First-principles data

Formula, Functional, Volume of the conventional unit cell [Å³], Number of formula units Z
L12 VNi3, r2SCAN, 43.99, 1